## Ba3Al2ThO8 (P21)
r2SCAN results
V/N: 15 Å3/atom

## AgNb3O8 (Ibam), at 300 K
r2SCAN results
3rd-order/2nd-order force ratio in percent for thermal displacements with classical statistics: 13
percentage share of four-phonon interactions in the scattering of heat-conducting phonons: 11
coherences' conductivity κ$_C$ as a percentage of total lattice thermal conductivity: 41

## C6H6KNaO7 (P-1), holes
r²SCAN+SOC results
S at carrier concentration 1e+18 cm⁻³ and T = 900 K: 792 μV/K
S at carrier concentration 1e+19 cm⁻³ and T = 900 K: 594 μV/K
S at carrier concentration 1e+20 cm⁻³ and T = 900 K: 395 μV/K
S at carrier concentration 1e+21 cm⁻³ and T = 900 K: 194 μV/K

## cubic Laves phase CaPt$_2$
r2SCAN results
V/N: 19 Å3/atom

## B$_3$CaGaO$_7$ (Cmme, #67)
r2SCAN results
remark: without LO-TO splitting
top zone-centre optical mode: 1210 cm⁻¹

## Ir$_5$VZr$_6$ (Cmmm, #65)
r2SCAN results
magnetic moment: 0.0 μB per atom

## F$_4$MnZn (Pnc2, #30), neutral Mn interstitial, 24-atom cell
r2SCAN results
remark: not the ground state
net spin magnetization integrated over the cell: 25 μB
maximum atom-resolved spin moment: 4.403 μB

## Ca$_7$Nb$_2$O$_{24}$Ti$_6$ (R32, #155)
r²SCAN+rVV10 results
ρ: 4.18 g/cc
energy relative to competing phases: 42 meV per atom
cohesive energy (E$_{coh}$): 6.65 eV atom⁻¹